Simulation summary

spinel cobalt rhodite was studied in PET-OMat-S (machine-learned potential), where its unit cell volume (56 atoms) equals 634.0 Å³ and its volume per atom equals 11.32 Å³.
Within DFT-r2SCAN, WMo (No. 129) is found to have a unit cell volume (8 atoms) of 126.2 Å³.
alpha-SnS (Pnma) was studied in DFT-r2SCAN, where its unit cell volume equals 204.7 Å³, its number of formula units Z equals 4 and its volume per atom equals 25.58 Å³.
Within DFT-PBE, Pr$_{2}$Ni$_{3}$Sn$_{6}$ (No. 107) is found to have a unit cell volume of 508.2 Å³, a number of atoms in the cell of 22 and a volume per atom of 23.10 Å³.